DFT results

[r²SCAN] ZrAu6Al2 (P-3m1): real part of the dielectric function at 633 nm = -3.8, imaginary dielectric function ε2(633 nm) = 15
[r²SCAN+rVV10] orthorhombic SiS2 (Ibam), (010) surface, ending in S over Si: change in distance of the outermost S atoms from the slab midplane on relaxation = 0.05 Å
[r²SCAN] Ti2MnPt (P4/mmm): D(EF) = 0.84 per eV per atom
[r²SCAN] vanadium molybdenum oxide V2MoO8 (Cm): r²SCAN bandgap excluding SOC = 1.32 eV